Calculated properties

[DFT-r2SCAN] NiRuPt6 (C2/m): states at Fermi level with spin-orbit coupling = 1.13 per eV per atom, cohesive energy with spin-orbit coupling = 5.21 eV/atom
[DFT-HSE06] orthorhombic K₃SbS₄: computed band gap = 3.40 eV